formula	space group	method	modulus of rigidity [GPa]	Young modulus [GPa]
K2BaCdP2	Pmc2_1	DFT-r2SCAN	16	42